First-principles data

compound & method & interfacial energy γ [J/m^2] \\
\hline
V5Si3 contact on Si(110), with Te segregation & r2SCAN meta-GGA & 1.69 \\
Ta2B contact on AlGaN2(000-1) & r2SCAN meta-GGA & 1.56 \\
ZrGe on InGaP2(110) & r2SCAN meta-GGA & 0.26 \\
Nb3In contact on Si(100) & r2SCAN meta-GGA & 0.31 \\
NbPd3 contact on 4H-SiC(000-1) & r2SCAN meta-GGA & 1.32 \\
Ca5Si3 contact on Si(100), with Sn segregation & r2SCAN meta-GGA & 0.17 \\
Au3In contact on AlGaSb2(001) & r2SCAN meta-GGA & 0.24 \\
PtTe contact on GaP(100) & r2SCAN meta-GGA & 0.82 \\
TiSi2 contact on CdS(10-10) & r2SCAN meta-GGA & 0.58 \\
Pt3Sn contact on AlN(0001) & r2SCAN meta-GGA & 1.88 \\
SrGe contact on AlN(0001) & r2SCAN meta-GGA & 1.65 \\
ZrGa2 contact on AlGaSb2(001) & r2SCAN meta-GGA & 0.95 \\
TiPt3 contact on SiGe(100) & r2SCAN meta-GGA & -0.25 \\
ZrGe2 on Si(001) & r2SCAN meta-GGA & 0.498 \\
Rh contact on ZnS(001) & r2SCAN meta-GGA & 0.95 \\
MgAu on c-BN(001) & r2SCAN meta-GGA & 4.21 \\
Ni3B on AlN(0001) & r2SCAN meta-GGA & 2.35 \\
Sc3RuC4 contact on AlGaN2(10-10) & r2SCAN meta-GGA & 1.03 \\
Nb3Te contact on α-Ga2O3(11-20) & r2SCAN meta-GGA & -1.82 \\
VIr3 contact on GaN(10-10) & r2SCAN meta-GGA & 2.56 \\
V3B2 contact on Si(110) & r2SCAN meta-GGA & 1.18 \\
TaSi2 contact on Si(100), with Ca segregation & r2SCAN meta-GGA & 1.36 \\
ZrNi2Si2 contact on GaN(10-10) & r2SCAN meta-GGA & 1.58 \\
TiGe2 contact on CdZnTe2(001) & r2SCAN meta-GGA & 0.907 \\